Calculated properties

Mg2O(SO4) in C2/m | G0W0 from r2SCAN | calculated minimum direct gap minus fundamental gap from G0W0, excluding exciton binding: 0.00 eV
orthorhombic Sr2Ge in Pnma | G0W0 from r2SCAN | calculated minimum direct gap minus fundamental gap from G0W0, excluding exciton binding: 0.00 eV